DFT results

| formula | space group | functional | remark | result |
|---|---|---|---|---|
| B11 TiCu | - | DFT (r2SCAN) | - | conventional cell volume (4 atoms) 56.60 Å³ |
| IrCo2NiGa4 | R-3m | MACE-MPA-0 (machine-learned potential) | - | conventional cell volume (hexagonal axes, 24 atoms) 306.7 Å³ |
| rock-salt EuSe | Fm-3m | r2SCAN+rVV10 | - | conventional cell volume (8 atoms) 224.5 Å³ |
| In2Al3P4Sb | R3m | PET-OMat-S (machine-learned potential) | - | conventional cell volume (hexagonal axes) 742.9 Å³; number of atoms in the cell 30 |
| Zn5Te4I2 | P-4m2 | optB86b-vdW | - | conventional cell volume 340.0 Å³; number of formula units Z 1 |
| NaCl-type SrTe | - | revTPSS | - | conventional cell volume (Z = 4) 299.7 Å³ |
| NaCu3Te2 | R-3m | DFT (r2SCAN) | - | conventional cell volume (hexagonal axes, 18 atoms) 371.2 Å³ |
| Li2ZrP2 | P-3m1 | r2SCAN+rVV10 | - | conventional cell volume (Z = 1) 84.65 Å³; volume per atom 16.93 Å³ |
| Y3PdZn3Si2 | P-62m | DFT (r2SCAN) | - | conventional cell volume 172.6 Å³; number of atoms in the cell 9 |
| ScRhCuSi | F-43m | PET-OMAD-S (machine-learned potential) | - | conventional cell volume (Z = 4) 223.2 Å³; volume per atom 13.95 Å³ |
| CaMnZn2 | P4/nmm | MACE-MPA-0 (machine-learned potential) | doubtful: it relaxed to a cell whose proportions differ from the given one's by over 8% | conventional cell volume (Z = 2) 167.9 Å³ |
| CaPbF4 | P4/mmm | PBEsol0 | - | conventional cell volume 90.03 Å³; number of formula units Z 1 |